Cs2PbUS4 [P2/m] was studied in r2SCAN+rVV10, where its 5p orbital population per Cs atom (occupied states) equals 6.0, its DOS-weighted average of E − E_VBM over occupied Cs 5p states equals -9.35 eV, its 6s orbital population per Pb atom (occupied states) equals 1.9, its DOS-weighted average of E − E_VBM over occupied Pb 6s states equals -7.19 eV, its 6p orbital population per Pb atom (occupied states) equals 1.5 and its 6d orbital population per U atom (occupied states) equals 2.3.
Within r2SCAN+rVV10, Cs3Cd2GeCl9 [P-3m1] is found to have a 5p orbital population per Cs atom (occupied states) of 6.0, a DOS-weighted average of E − E_VBM over occupied Cs 5p states of -7.14 eV, a 4d orbital population per Cd atom (occupied states) of 10, a DOS-weighted average of E − E_VBM over occupied Cd 4d states of -7.89 eV, a 4s orbital population per Ge atom (occupied states) of 1.9 and a DOS-weighted average of E − E_VBM over occupied Ge 4s states of -5.86 eV.
MgPd3B [Cm] was studied in r2SCAN, where its 4d orbital population per Pd atom (occupied states) equals 9.3, its mean energy of the filled palladium 4d states measured from the Fermi level equals -3.52 eV, its 2p orbital population per B atom (occupied states) equals 2.5 and its mean energy of the filled boron 2p states measured from the Fermi level equals -4.61 eV.
W2Mo5 [R-3m] was studied in r2SCAN, where its 5d orbital population per W atom (occupied states) equals 4.8, its mean energy of the filled tungsten 5d states measured from the Fermi level equals -3.08 eV, its 4d orbital population per Mo atom (occupied states) equals 5.2 and its mean energy of the filled molybdenum 4d states measured from the Fermi level equals -3.05 eV.
Within r2SCAN, Mg2PtAl3 [P63/mmc] is found to have a 5d orbital population per Pt atom (occupied states) of 9.1, a mean energy of the filled platinum 5d states measured from the Fermi level of -4.30 eV, a 3p orbital population per Al atom (occupied states) of 2.8 and a mean energy of the filled aluminum 3p states measured from the Fermi level of -3.83 eV.
Within r2SCAN, SrCoGa2 [Cmcm] is found to have a 3d orbital population per Co atom (occupied states) of 7.9, a mean energy of the filled cobalt 3d states measured from the Fermi level of -2.04 eV, a 4s orbital population per Ga atom (occupied states) of 1.3, a mean energy of the filled gallium 4s states measured from the Fermi level of -6.37 eV, a 4p orbital population per Ga atom (occupied states) of 2.5 and a mean energy of the filled gallium 4p states measured from the Fermi level of -2.72 eV.
Within r2SCAN, CaPtZnGe2 [I-4m2] is found to have a 4p orbital population per Ge atom (occupied states) of 3.5 and a mean energy of the filled germanium 4p states measured from the Fermi level of -3.45 eV.
Pb2(SeO4)F2 [C2/c] was studied in r2SCAN, where its 2p orbital population per O atom (occupied states) equals 4.9, its DOS-weighted average of E − E_VBM over occupied O 2p states equals -2.84 eV, its 2p orbital population per F atom (occupied states) equals 5.6 and its DOS-weighted average of E − E_VBM over occupied F 2p states equals -3.24 eV.